Calculated properties

r2SCAN+rVV10 predicts that Nd2AgSe (No. 166) (remark: 4f moments left out) has a total spin moment per formula unit of 0.00 μB.